r²SCAN gives Ga3AlN4 [P-43m] a field gradient Vzz (Ga) of 1.09 ×10²¹ V/m², a field gradient's asymmetry (Ga) of 0.00, a quadrupole coupling size (Ga) of 4.49 MHz, a highest NQR line (Ga) of 2.25 MHz, a field gradient Vzz (Al) of 0.00 ×10²¹ V/m² and a field gradient Vzz (N) of -1.62 ×10²¹ V/m².
r²SCAN gives CaAlB3O7 [Cmme] a hole mass (along a) of 1.2 m_e, a hole mass (along c) of 4.8 m_e and a hole mass (along b) of 10 m_e.